{"compound": "AgK₂Cl₂F₂", "space_group": "Cmce, #64", "method": "r²SCAN", "EFG tensor eigenvalue Vzz for Cl [×10²¹ V/m²]": 12.2, "Cl-site field-gradient asymmetry parameter": 0.04, "Cl quadrupolar coupling constant CQ (absolute value) [MHz]": 24.2, "highest nuclear quadrupole resonance frequency of chlorine [MHz]": 12.1, "EFG tensor eigenvalue Vzz for F [×10²¹ V/m²]": 12.0, "F-site field-gradient asymmetry parameter": 0.16}
{"compound": "PuScTlBr₆", "space_group": "P-31c, #163", "method": "r2SCAN+U", "EFG tensor eigenvalue Vzz for Tl [×10²¹ V/m²]": -1.39, "Tl-site field-gradient asymmetry parameter": 0.19, "EFG tensor eigenvalue Vzz for Sc [×10²¹ V/m²]": -1.11, "Sc-site field-gradient asymmetry parameter": 0.53, "Sc quadrupolar coupling constant CQ (absolute value) [MHz]": 5.89, "highest nuclear quadrupole resonance frequency of scandium [MHz]": 1.22}
{"compound": "HfScP₂", "space_group": "I4₁/amd, #141", "method": "r²SCAN", "EFG tensor eigenvalue Vzz for Sc [×10²¹ V/m²]": 0.69, "Sc-site field-gradient asymmetry parameter": 0.00, "Sc quadrupolar coupling constant CQ (absolute value) [MHz]": 3.66, "highest nuclear quadrupole resonance frequency of scandium [MHz]": 0.785, "EFG tensor eigenvalue Vzz for Hf [×10²¹ V/m²]": -1.40, "Hf-site field-gradient asymmetry parameter": 0.00}
{"compound": "In₃AgPt₄Ba₂", "space_group": "P-4m2, #115", "method": "r²SCAN", "EFG tensor eigenvalue Vzz for Ba [×10²¹ V/m²]": -0.93, "Ba-site field-gradient asymmetry parameter": 0.40, "Ba quadrupolar coupling constant CQ (absolute value) [MHz]": 5.30, "highest nuclear quadrupole resonance frequency of barium [MHz]": 2.72, "EFG tensor eigenvalue Vzz for Ag [×10²¹ V/m²]": 3.11, "Ag-site field-gradient asymmetry parameter": 0.00}
{"compound": "MnPS₃", "space_group": "R-3, #148", "method": "r2SCAN+rVV10", "EFG tensor eigenvalue Vzz for Mn [×10²¹ V/m²]": -1.25, "Mn-site field-gradient asymmetry parameter": 0.00, "Mn quadrupolar coupling constant CQ (absolute value) [MHz]": 9.98, "highest nuclear quadrupole resonance frequency of manganese [MHz]": 2.99, "EFG tensor eigenvalue Vzz for P [×10²¹ V/m²]": -1.07, "P-site field-gradient asymmetry parameter": 0.00}
{"compound": "CoBe₂Br₆", "space_group": "C2/c, #15", "method": "r2SCAN+U+rVV10", "EFG tensor eigenvalue Vzz for Be [×10²¹ V/m²]": 0.07, "Be-site field-gradient asymmetry parameter": 0.41, "Be quadrupolar coupling constant CQ (absolute value) [MHz]": 0.089, "highest nuclear quadrupole resonance frequency of beryllium [MHz]": 0.046, "EFG tensor eigenvalue Vzz for Co [×10²¹ V/m²]": 2.13, "Co-site field-gradient asymmetry parameter": 0.36}
{"compound": "NiAs-type NbS", "method": "r²SCAN", "EFG tensor eigenvalue Vzz for Nb [×10²¹ V/m²]": -0.16, "Nb-site field-gradient asymmetry parameter": 0.00, "Nb quadrupolar coupling constant CQ (absolute value) [MHz]": 1.24, "highest nuclear quadrupole resonance frequency of niobium [MHz]": 0.207, "EFG tensor eigenvalue Vzz for S [×10²¹ V/m²]": 2.33, "S-site field-gradient asymmetry parameter": 0.00}
{"compound": "ZrY₃Li₃Te₈", "space_group": "R-3m, #166", "method": "r2SCAN+rVV10", "EFG tensor eigenvalue Vzz for Li [×10²¹ V/m²]": 0.012, "Li-site field-gradient asymmetry parameter": 0.55, "Li quadrupolar coupling constant CQ (absolute value) [MHz]": 0.011, "highest nuclear quadrupole resonance frequency of lithium [MHz]": 0.006, "EFG tensor eigenvalue Vzz for Y [×10²¹ V/m²]": -0.74, "Y-site field-gradient asymmetry parameter": 0.20}
{"compound": "BiAg₅F₈", "space_group": "I-4m2, #119", "method": "r²SCAN", "EFG tensor eigenvalue Vzz for Bi [×10²¹ V/m²]": 0.68, "Bi-site field-gradient asymmetry parameter": 0.00, "Bi quadrupolar coupling constant CQ (absolute value) [MHz]": 6.93, "highest nuclear quadrupole resonance frequency of bismuth [MHz]": 1.16}
{"compound": "SnZnAg₆Ba₂", "space_group": "R-3m, #166", "method": "r²SCAN", "EFG tensor eigenvalue Vzz for Zn [×10²¹ V/m²]": 6.90, "Zn-site field-gradient asymmetry parameter": 0.00, "Zn quadrupolar coupling constant CQ (absolute value) [MHz]": 20.4, "highest nuclear quadrupole resonance frequency of zinc [MHz]": 6.11, "EFG tensor eigenvalue Vzz for Sn [×10²¹ V/m²]": 1.62, "Sn-site field-gradient asymmetry parameter": 0.00}
{"compound": "Zn₁₁NiBa", "space_group": "C2/m, #12", "method": "r²SCAN", "EFG tensor eigenvalue Vzz for Ba [×10²¹ V/m²]": 8.17, "Ba-site field-gradient asymmetry parameter": 0.39, "Ba quadrupolar coupling constant CQ (absolute value) [MHz]": 46.6, "highest nuclear quadrupole resonance frequency of barium [MHz]": 23.9, "EFG tensor eigenvalue Vzz for Ni [×10²¹ V/m²]": -1.65, "Ni-site field-gradient asymmetry parameter": 0.00}
{"compound": "Rh₅Zr₂As", "space_group": "Pbam, #55", "method": "r²SCAN", "EFG tensor eigenvalue Vzz for Zr [×10²¹ V/m²]": -3.23, "Zr-site field-gradient asymmetry parameter": 0.25, "Zr quadrupolar coupling constant CQ (absolute value) [MHz]": 13.8, "highest nuclear quadrupole resonance frequency of zirconium [MHz]": 4.08, "EFG tensor eigenvalue Vzz for As [×10²¹ V/m²]": 8.07, "As-site field-gradient asymmetry parameter": 0.66}
{"compound": "Ga₂BiOF₇", "space_group": "Imm2, #44", "method": "r²SCAN", "EFG tensor eigenvalue Vzz for Bi [×10²¹ V/m²]": -44.2, "Bi-site field-gradient asymmetry parameter": 0.73, "Bi quadrupolar coupling constant CQ (absolute value) [MHz]": 451, "highest nuclear quadrupole resonance frequency of bismuth [MHz]": 71.8, "EFG tensor eigenvalue Vzz for Ga [×10²¹ V/m²]": 6.11, "Ga-site field-gradient asymmetry parameter": 0.58}
{"compound": "Cu₂RuTa", "space_group": "I4/mmm, #139", "method": "r²SCAN", "EFG tensor eigenvalue Vzz for Ta [×10²¹ V/m²]": 4.08, "Ta-site field-gradient asymmetry parameter": 0.00, "Ta quadrupolar coupling constant CQ (absolute value) [MHz]": 313, "highest nuclear quadrupole resonance frequency of tantalum [MHz]": 67.0, "EFG tensor eigenvalue Vzz for Ru [×10²¹ V/m²]": -12.3, "Ru-site field-gradient asymmetry parameter": 0.00}
{"compound": "Al₄Mg₄Y₅", "space_group": "I4/m, #87", "method": "r²SCAN", "EFG tensor eigenvalue Vzz for Mg [×10²¹ V/m²]": 1.06, "Mg-site field-gradient asymmetry parameter": 0.36, "Mg quadrupolar coupling constant CQ (absolute value) [MHz]": 5.12, "highest nuclear quadrupole resonance frequency of magnesium [MHz]": 1.50, "EFG tensor eigenvalue Vzz for Al [×10²¹ V/m²]": 1.12, "Al-site field-gradient asymmetry parameter": 0.56}
{"compound": "Ta₄Bi₅NaO₁₈", "space_group": "Cm, #8", "method": "r²SCAN", "EFG tensor eigenvalue Vzz for Na [×10²¹ V/m²]": -0.47, "Na-site field-gradient asymmetry parameter": 0.18, "Na quadrupolar coupling constant CQ (absolute value) [MHz]": 1.18, "highest nuclear quadrupole resonance frequency of sodium [MHz]": 0.595}